{"compound": "InTi2Sc", "space_group": "#40", "method": "r²SCAN", "number of electrons in occupied 5p states per In atom": 2.9, "In 5p-band center vs. E_F (occupied states) [eV]": -2.13}